Simulation summary

CsSeTeTi (Cc)
functional: SevenNet-0 (machine-learned potential)
volume of the conventional unit cell: 645.5 Å³
number of formula units Z: 4

AlGaO3 (R3c)
functional: DFT (PBEsol)
volume of the unit cell (hexagonal axes): 273.4 Å³
number of formula units Z: 6

BLaZn2 (P6222)
functional: SevenNet-l3i5 (machine-learned potential)
unit-cell volume: 221.3 Å³
number of formula units Z: 3

CdHgSe2 (R3m)
functional: PBE+D3(BJ)
unit cell volume (hexagonal axes): 349.5 Å³
number of formula units Z: 3

Ba3CaCu (Pm-3m)
functional: DFT (r2SCAN)
unit-cell volume (Z = 1): 260.0 Å³
volume per atom: 52.00 Å³

Ba3O8 (P-1)
functional: r2SCAN+rVV10
unit cell volume (11 atoms): 180.9 Å³
volume per atom: 16.45 Å³

Cu2O8Ru3 (C2/m)
functional: DFT (PBEsol)
remark: doubtful
unit-cell volume (26 atoms): 275.3 Å³
volume per atom: 10.59 Å³

H3MgSn (Cmcm)
functional: DFT (PBEsol)
unit cell volume (20 atoms): 240.5 Å³

AuB2Y2 (Cmmm)
functional: DFT (r2SCAN)
volume of the unit cell (Z = 2): 168.5 Å³
volume per atom: 16.85 Å³

AuNaO4Sc2 (P-3m1)
functional: r2SCAN+rVV10
conventional cell volume: 100.5 Å³
number of atoms in the cell: 8
volume per atom: 12.56 Å³

L21 Fe2SiTi
functional: DFT (r2SCAN)
unit-cell volume: 180.3 Å³
number of atoms in the cell: 16
volume per atom: 11.27 Å³

Mg4S4SeTeZn2 (Cm)
functional: DFT (r2SCAN)
unit cell volume (24 atoms): 568.9 Å³

CaPt10Y (Pmmm)
functional: DFT (r2SCAN)
cell volume V (12 atoms): 217.1 Å³

CoFeNiPt (Pmmm)
functional: SevenNet-l3i5 (machine-learned potential)
unit cell volume (4 atoms): 49.03 Å³

Cl4GaSeTa (C2)
functional: DFT (LDA)
volume of the conventional unit cell (Z = 2): 326.4 Å³
volume per atom: 23.32 Å³

Cd2HfO6Zr (P4/mmm)
functional: MACE-MPA-0 (machine-learned potential)
cell volume: 140.1 Å³
number of atoms in the cell: 10
volume per atom: 14.01 Å³

CsF6FeNi (P-4m2)
functional: r2SCAN+U
cell volume (Z = 4): 562.0 Å³

TiB12C2 (R-3m)
functional: PET-OMAD-S (machine-learned potential)
unit cell volume (hexagonal axes): 343.9 Å³
number of atoms in the cell: 45

As2In4PSb (Amm2)
functional: GFN1-xTB (tight binding)
cell volume: 932.9 Å³
number of atoms in the cell: 32
volume per atom: 29.15 Å³

Al4GeC2 (Fd-3m)
functional: DFT (r2SCAN)
unit-cell volume: 782.3 Å³
number of formula units Z: 8

Zn4S2SeTe (Ama2)
functional: DFT (r2SCAN)
unit cell volume: 719.6 Å³
number of atoms in the cell: 32
volume per atom: 22.49 Å³

BaMg2P2 (P-3m1)
functional: r2SCAN+rVV10
volume of the conventional unit cell (Z = 1): 124.5 Å³

Cs4Cu3F10 (C2)
functional: DFT (r2SCAN)
unit cell volume (34 atoms): 623.2 Å³

GeInTe (R-3m)
functional: MACE-MPA-0+D3(BJ) (machine-learned potential)
unit cell volume (hexagonal axes): 562.2 Å³
number of atoms in the cell: 18